DD-RSH-CAM with spin-orbit coupling run on Cu2AlBSe4 in I-4 finished: theoretical bandgap difference (lowest direct − fundamental, DD-RSH-CAM) = 0.00 eV
DD-RSH-CAM with spin-orbit coupling run on SrZrO3 in Cmcm finished: theoretical bandgap difference (lowest direct − fundamental, DD-RSH-CAM) = 0.00 eV
DD-RSH-CAM with spin-orbit coupling run on Li2GeS3 in Cc finished: theoretical bandgap difference (lowest direct − fundamental, DD-RSH-CAM) = 0.03 eV
DD-RSH-CAM with spin-orbit coupling run on CuAl2Si2As5 in P1 finished: theoretical bandgap difference (lowest direct − fundamental, DD-RSH-CAM) = 0.45 eV